r2SCAN+rVV10 predicts that HgZnSe2 (Pmn21) has an elastic constant C44 of 16.1 GPa, an elastic constant C55 of 15.4 GPa and an elastic constant C66 of 17.4 GPa. DFT (r2SCAN) predicts that HfTaB2 (Amm2) has a rigidity modulus of 197 GPa and an E-modulus of 467 GPa.